First-principles data

GaGe2NaO6 clinopyroxene
functional: GGA-PBEsol
unit cell volume (40 atoms): 459.9 Å³

BaIr2Sn2 (space group P4/nmm)
functional: SCAN
cell volume V: 227.4 Å³
number of atoms in the cell: 10
volume per atom: 22.74 Å³